Simulation summary

## Zr2Na2As2O (space group I4/mmm, tetragonal)
r2SCAN results
net moment: 0.00 μB per formula unit

## LaC3OI (space group P-3m1, trigonal)
r2SCAN+rVV10 results
magnetic moment: 0.00 μB per formula unit

## Co6O17P4 (space group P-1, triclinic)
r2SCAN+U results
magnetic moment: 0.00 μB per formula unit

## potassium tetrafluorogallate (KGaF4) (space group I-42m, tetragonal)
r2SCAN+rVV10 results
total spin moment: 0.00 μB per formula unit

## Li3Cr2O5 (space group Cm)
PBE+U results
remark: another spin order may be lower
magnetic moment: 5.0 μB/formula unit

## FeTiO3 (space group P-1)
r2SCAN+U results
magnetic moment per formula unit: 0.00 μB

## Al2Ni3Ti (space group P-3m1, trigonal)
PBEsol results
net moment per formula unit: 0.00 μB

## Cu3PSe3S (space group Cm)
r2SCAN results
net moment: 0.00 μB per formula unit